compound  symmetry  case  theory  result  lab value
La2GeS5  Pbam  -  r²SCAN  distance to the convex hull 120 meV/atom; atomization energy per atom 4.96 eV per atom; density of states at the Fermi level 0.04 per eV per atom; bare linear specific-heat coefficient γb 0.80 mJ/(mol K²); density ρ 4.85 g/cm3  La2GeS5 (monoclinic, P21/c): density = 4.45 g/cm³
HfVSe2S2  P3m1  4 + 4 superlattice  PBEsol+DMFT  coefficient of the T-linear term in the electronic heat capacity 33.762 mJ/(mol K²)  -
Nb8Pd  -  thin (001)-oriented layer, about 14 Å thick ({110} on the underlying cubic axes)  PBEsol+DMFT  coefficient of the T-linear term in the electronic heat capacity 26.109 mJ/(mol K²)  -
δ-Al3Ni2  -  -  PBEsol+DMFT  coefficient of the T-linear term in the electronic heat capacity 3.365 mJ/(mol K²)  -
Sc4FeAl3  P4/mmm  +0.8% biaxial strain in the (001) plane  PBEsol+DMFT  coefficient of the T-linear term in the electronic heat capacity 9.080 mJ/(mol K²)  -
Sr2Cu4GeP3  P-4m2  -  r²SCAN  distance to the convex hull 31 meV/atom; atomization energy per atom 3.91 eV per atom; density of states at the Fermi level 0.33 per eV per atom; bare linear specific-heat coefficient γb 7.7 mJ/(mol K²); density ρ 5.78 g/cm3  -
SrLaNiO4  Cmcm  -  r2SCAN+U  Cv (T = 50 K) 25.2 J/(mol K); Cv (T = 100 K) 71.4 J/(mol K); Cv (T = 200 K) 126.0 J/(mol K); Cv (T = 298 K) 148.4 J/(mol K); Cv (T = 600 K) 167.3 J/(mol K); Cv (T = 1000 K) 171.5 J/(mol K)  -
TiVMo2N2  Imm2  -  PBEsol+DMFT  coefficient of the T-linear term in the electronic heat capacity 10.116 mJ/(mol K²)  -
PdPtGe  P4/nmm  -  PBEsol+DMFT  coefficient of the T-linear term in the electronic heat capacity 1.089 mJ/(mol K²)  -
Ti3TaMo8  Immm  -  r²SCAN  distance to the convex hull 1 meV/atom; atomization energy per atom 5.75 eV per atom; density of states at the Fermi level 0.63 per eV per atom; bare linear specific-heat coefficient γb 17.9 mJ/(mol K²); density ρ 9.53 g/cm3; heat of formation with spin-orbit effects included -0.158 eV per atom  -
YAgS2  P-3m1  element: Ag  r2SCAN+rVV10, harmonic  ratio of upper to lower edge energy of the lowest-energy phonon gap with the r2SCAN meta-GGA (taken as 1 if gapless) 1.08; phonon zero-point energy computed with the r2SCAN functional 30.3 meV/atom; r²SCAN-calculated S_vib at 298 K 148.0 J/(mol K); centroid of the Ag-projected phonon DOS calculated with r2SCAN 55 cm^-1; mean force constant of Ag (r2SCAN) 25 N/m; RMS displacement of Ag along one axis at 0 K (r2SCAN) 0.0596 angstrom  -
BaCaSi  P-62m  -  r²SCAN  distance to the convex hull 58 meV/atom; atomization energy per atom 3.41 eV per atom; density of states at the Fermi level 0.014 per eV per atom; bare linear specific-heat coefficient γb 0.09 mJ/(mol K²); density ρ 3.43 g/cm3  -
K6ZnF12  R-3  -  r²SCAN  distance to the convex hull 50 meV/atom; atomization energy per atom 3.20 eV per atom; density of states at the Fermi level 0.57 per eV per atom; bare linear specific-heat coefficient γb 25.5 mJ/(mol K²); density ρ 2.53 g/cm3  -
Ba2Sn8Sb  P-1  -  r²SCAN  distance to the convex hull 123 meV/atom; atomization energy per atom 3.27 eV per atom; density of states at the Fermi level 0.42 per eV per atom; bare linear specific-heat coefficient γb 11.0 mJ/(mol K²); density ρ 6.55 g/cm3; heat of formation with spin-orbit effects included -0.294 eV per atom  -
Ho3FeB7  Cmcm  -  r²SCAN  distance to the convex hull 0.0 meV/atom; density of states at the Fermi level 0.19 per eV per atom; bare linear specific-heat coefficient γb 5.0 mJ/(mol K²); density ρ 8.50 g/cm3; net magnetic moment excluding 4f moments 0.53 μB per formula unit  -
KSrF4  I41/amd  -  r²SCAN  distance to the convex hull 96 meV/atom; atomization energy per atom 4.07 eV per atom; density of states at the Fermi level 0.22 per eV per atom; bare linear specific-heat coefficient γb 3.12 mJ/(mol K²); density ρ 3.27 g/cm3  -
wurtzite BP  -  -  r²SCAN  S_vib(50 K) 0.2 J/(mol K); S_vib(100 K) 1.8 J/(mol K); S_vib(200 K) 9.8 J/(mol K); S_vib(298 K) 19.2 J/(mol K); S_vib(600 K) 44.8 J/(mol K); S_vib(1000 K) 67.8 J/(mol K)  BP (cubic, F-43m): standard entropy = 6.4 cal/(mol K) (298 K)
RuPdZnSn  Pmmm  -  r²SCAN  distance to the convex hull 86 meV/atom; atomization energy per atom 4.06 eV per atom; density of states at the Fermi level 0.38 per eV per atom; bare linear specific-heat coefficient γb 3.56 mJ/(mol K²); density ρ 10.58 g/cm3; heat of formation with spin-orbit effects included -0.271 eV per atom  -
Ti3Fe3GaGe2  P-62m  double counting: fixed, bands: pbesol, kelvin: 600  PBEsol+DMFT at 600 K with a fixed double counting  proportion of states on the magnetic ions at the poorer edge of the DMFT band gap, defined as 0 if the gap is absent or set by a broad band 0.00 %; electronic heat capacity coefficient by DMFT 52.2 mJ/(mol K²)  -
Ti2Nb5  I4/mmm  -  r²SCAN  distance to the convex hull 29 meV/atom; atomization energy per atom 5.90 eV per atom; density of states at the Fermi level 1.41 per eV per atom; bare linear specific-heat coefficient γb 23.31 mJ/(mol K²); density ρ 7.44 g/cm3  -
Ti4ZnSn  C2/m  -  r²SCAN  distance to the convex hull 62 meV/atom; atomization energy per atom 4.17 eV per atom; density of states at the Fermi level 0.49 per eV per atom; bare linear specific-heat coefficient γb 6.96 mJ/(mol K²); density ρ 6.04 g/cm3; heat of formation with spin-orbit effects included -0.255 eV per atom  -
InGa3Sn  P-1  -  r²SCAN  distance to the convex hull 104 meV/atom; atomization energy per atom 2.73 eV per atom; density of states at the Fermi level 0.41 per eV per atom; bare linear specific-heat coefficient γb 4.80 mJ/(mol K²); density ρ 6.64 g/cm3; heat of formation with spin-orbit effects included 0.105 eV per atom  -
hexagonal close-packed Ni  -  -  PBEsol+DMFT  coefficient of the T-linear term in the electronic heat capacity 26.01 mJ/(mol K²)  Ni (Fm-3m): Sommerfeld coefficient = 7.05 mJ/(mol K²) (heat capacity)
TaNb2WC4  R3m  -  PBEsol+DMFT  coefficient of the T-linear term in the electronic heat capacity 6.120 mJ/(mol K²)  -